r2SCAN + SOC run on cesium beryllium oxide (Cs2BeO2) (C2/m) finished: r2SCAN+SOC band gap = 2.99 eV
r2SCAN + SOC run on Cs-Rb-K-Bi compound CsRbK4Bi2 (P-6m2) finished: r2SCAN+SOC band gap = 0.00 eV